According to r2SCAN with HSE06 band edges, Br at the S position (BrS) in strontium trisulfide (SrS3) (P-42_1m) (Wyckoff 4e, x = 0.18, y = 0.68, z = 0.47) has a number of unpaired electrons per defect of charge +1 of 0.00, a number of unpaired electrons per defect of charge 0 of 1 and a number of unpaired electrons per defect of charge -1 of 0.00.

At the r2SCAN with HSE06 band edges level, As at the Se position (AsSe) in wurtzite beryllium selenide (P6_3mc) (remark: further charges may be stable) shows a number of unpaired electrons per defect of charge 0 of 1 and a number of unpaired electrons per defect of charge -1 of 0.00.

At the r2SCAN+rVV10 with HSE06 band edges level, Sn at the In position (SnIn) in In2SrSe4 (Fddd) (Wyckoff position 32h (0.12, 0.25, 0.49)) shows a number of unpaired electrons per defect of charge +1 of 0.00, a number of unpaired electrons per defect of charge 0 of 1 and a number of unpaired electrons per defect of charge -1 of 0.00.

At the r2SCAN with HSE06 band edges level, interstitial O in Ga2O3 (Pbcn) shows a number of unpaired electrons per defect of charge +2 of 0.00, a number of unpaired electrons per defect of charge +1 of 1, a number of unpaired electrons per defect of charge 0 of 0.00 and a number of unpaired electrons per defect of charge -2 of 0.00.

According to r2SCAN with HSE06 band edges, La on Sr's site in Sr6ZrO8 (Fm-3m) (remark: further charges may be stable) has a number of unpaired electrons per defect of charge +1 of 0.00 and a number of unpaired electrons per defect of charge 0 of 1.

According to r2SCAN with HSE06 band edges, B on N's site in wurtzite AlN (P63mc) has a number of unpaired electrons per defect of charge +4 of 0.00, a number of unpaired electrons per defect of charge +3 of 1, a number of unpaired electrons per defect of charge +2 of 0.00, a number of unpaired electrons per defect of charge +1 of 3, a number of unpaired electrons per defect of charge 0 of 2 and a number of unpaired electrons per defect of charge -1 of 1.

According to r2SCAN with HSE06 band edges, a Zr vacancy (VZr) in ordered Hf0.5Zr0.5O2 (P-1) has a number of unpaired electrons per defect of charge -4 of 0.00.

At the r2SCAN with HSE06 band edges level, C at the N position (CN) in GaLa2N3 (C2/c) (Wyckoff 4e, x = 0, y = 0.99, z = 0.25) shows a number of unpaired electrons per defect of charge +3 of 0.00, a number of unpaired electrons per defect of charge 0 of 1 and a number of unpaired electrons per defect of charge -1 of 0.00.